With DFT-r2SCAN, we obtain for Hf₂PtSr₃O₉ (P2₁/c) a ΔEf of -3.02 eV/atom.
With DFT-r2SCAN, we obtain for Li₂MoO₆Te (P2₁/c) a ΔEf of -1.95 eV/atom.
With DFT-r2SCAN, we obtain for Ga₃ScLa₄O₁₂ (P1̄) a ΔEf of -3.18 eV/atom.
With DFT-r2SCAN, we obtain for ZnPd₂Sr (R3̄m) a ΔEf of -0.61 eV/atom.
Calculations on orthoferrite TmFeO₃ with HSE06+D3 yield a ΔEf of -2.88 eV/atom.
With r²SCAN+D3(BJ), we obtain for VZrS3Se (Cm) a ΔEf of -1.36 eV/atom.
With rev-vdW-DF2, we obtain for carbon monoxide (Fm3̄m) a ΔEf of 2.12 eV/atom.
With MACE-MPA-0 (machine-learned potential), we obtain for Ag₃SbO₄ (R3c) (remark: doubtful) a ΔEf of -0.69 eV/atom.